Calculated properties

Crystal  Space group  Theory  Result
β-HgS  -  DFT-PBEsol  conventional cell volume 204.2 Å³; number of formula units Z 4
Al$_{3}$BP$_{2}$As$_{2}$  Pmm2  DFT-PBEsol  cell volume 153.8 Å³; number of formula units Z 1
K2Sn2S5  C2/c  HSE06+D3  volume of the unit cell (36 atoms) 904.7 Å³; volume per atom 25.13 Å³
TaHf$_{2}$O$_{4}$H$_{4}$  P2$_{1}$/m  DFT-r2SCAN  volume of the conventional unit cell (22 atoms) 190.7 Å³
HfMn6GaSn5  P-6m2  DFT-r2SCAN  cell volume (13 atoms) 233.9 Å³
Mn$_{5}$B$_{2}$Si  I4/mcm  PET-OMat-S (machine-learned potential)  unit cell volume (32 atoms) 317.2 Å³
InBN$_{2}$  R3m  PW91  volume of the conventional unit cell (hexagonal axes, Z = 3) 130.8 Å³; volume per atom 10.90 Å³
WO$_{3}$  Pm$\bar{3}$m  AM05  unit cell volume 55.42 Å³; number of formula units Z 1